Calculated properties

When RbSmP₄O₁₂ [C2/c] is calculated with r2SCAN, the electron–LO-phonon coupling constant αe is 3.31, the electron-polaron binding energy Eb is 164 meV, the polaronic electron mass is 1.0 m_0 and the mean LO phonon frequency ωLO is 47 meV.

When Ba₂ZnP₂ [Ibam] is calculated with r²SCAN+rVV10 and r²SCAN, the electron–LO-phonon coupling constant αe is 1.06, the electron-polaron binding energy Eb is 32 meV and the polaronic electron mass is 0.56 m_0.

When Ba(OH)Br (barium hydroxide bromide) [Pnma] is calculated with r2SCAN, the electron–LO-phonon coupling constant αe is 3.25, the electron-polaron binding energy Eb is 89 meV, the polaronic electron mass is 0.78 m_0, the Fröhlich α (holes) is 6.45 and the mean LO phonon frequency ωLO is 26 meV.

We ran r²SCAN+rVV10 and r²SCAN on C10H20CaN2O8S2 [P-1] and found that its electron–LO-phonon coupling constant αe is 7.23, its Fröhlich α (holes) is 9.81 and its mean LO phonon frequency ωLO is 41 meV.